First-principles data

[derived from AMSET without the carriers' screening of phonons (r2SCAN's bands fitted to HSE06's, with spin-orbit coupling), and from the phonons' Boltzmann equation (r2SCAN+rVV10)] rhombohedral GaCdSbS in No. 160: peak p-type ZT at 300 K with the calculated lattice thermal conductivity = 0.0175
[r2SCAN+rVV10] CaYbBr4 in C2/m: hole effective mass along the b axis = 22 mₑ